Crystal	Space group	Method	Result
trigonal Sr3Ga3Ge2SbO14	P321, trigonal	DFT-r2SCAN	frequency of the highest phonon mode 834 cm⁻¹; DOS-weighted average phonon frequency ω_av 365 cm⁻¹; Debye temperature Θ_D based on the mean phonon frequency ⟨ω⟩ 700 K; largest gap in the phonon spectrum 64 cm⁻¹; zero-point energy 67.9 meV per atom; heat capacity per unit mass at constant volume and 298 K 0.449 J g⁻¹ K⁻¹
Ag2F3	C2/c	DFT-r2SCAN	frequency of the highest phonon mode 480 cm⁻¹; highest zone-centre LO frequency 480 cm⁻¹; DOS-weighted average phonon frequency ω_av 178 cm⁻¹; Debye temperature Θ_D based on the mean phonon frequency ⟨ω⟩ 341 K; largest gap in the phonon spectrum 8 cm⁻¹; zero-point energy 33.1 meV per atom
monoclinic RbLu(SO4)2	P2/c, monoclinic	DFT-r2SCAN	frequency of the highest phonon mode 1300 cm⁻¹; highest zone-centre LO frequency 1300 cm⁻¹; DOS-weighted average phonon frequency ω_av 473 cm⁻¹; Debye temperature Θ_D based on the mean phonon frequency ⟨ω⟩ 908 K; largest gap in the phonon spectrum 285 cm⁻¹; zero-point energy 88.1 meV per atom
OsSbSe	P21/c	DFT-r2SCAN	frequency of the highest phonon mode 285 cm⁻¹; highest zone-centre LO frequency 285 cm⁻¹; DOS-weighted average phonon frequency ω_av 178 cm⁻¹; Debye temperature Θ_D based on the mean phonon frequency ⟨ω⟩ 341 K; largest gap in the phonon spectrum 8 cm⁻¹; zero-point energy 33.0 meV per atom
orthorhombic KHo2CuSe4	Cmcm, orthorhombic	r2SCAN+rVV10	frequency of the highest phonon mode 221 cm⁻¹; highest zone-centre LO frequency 221 cm⁻¹; DOS-weighted average phonon frequency ω_av 128 cm⁻¹; Debye temperature Θ_D based on the mean phonon frequency ⟨ω⟩ 246 K; largest gap in the phonon spectrum 0 cm⁻¹; zero-point energy 23.9 meV per atom
monoclinic YPaS4	C2/m, monoclinic	r2SCAN+rVV10	frequency of the highest phonon mode 354 cm⁻¹; highest zone-centre LO frequency 354 cm⁻¹; DOS-weighted average phonon frequency ω_av 197 cm⁻¹; Debye temperature Θ_D based on the mean phonon frequency ⟨ω⟩ 378 K; largest gap in the phonon spectrum 24 cm⁻¹; zero-point energy 36.6 meV per atom
cubic KEuIrH6	F-43m, cubic	DFT-r2SCAN	frequency of the highest phonon mode 2020 cm⁻¹; DOS-weighted average phonon frequency ω_av 785 cm⁻¹; Debye temperature Θ_D based on the mean phonon frequency ⟨ω⟩ 1506 K; largest gap in the phonon spectrum 720 cm⁻¹; zero-point energy 146.0 meV per atom; heat capacity per unit mass at constant volume and 298 K 0.284 J g⁻¹ K⁻¹
GeTe2	I-42d	r2SCAN+rVV10	frequency of the highest phonon mode 257 cm⁻¹; highest zone-centre LO frequency 242 cm⁻¹; DOS-weighted average phonon frequency ω_av 121 cm⁻¹; Debye temperature Θ_D based on the mean phonon frequency ⟨ω⟩ 231 K; largest gap in the phonon spectrum 58 cm⁻¹; zero-point energy 22.4 meV per atom